| Compound | Symmetry | Functional | r2SCAN+U volume at 300 K including vibrational effects [Å³ per atom] |
|---|---|---|---|
| Mn1 O4 Sc2 | Fd-3m, cubic | r2SCAN+U, at 300 K with vibrations | 12.47 |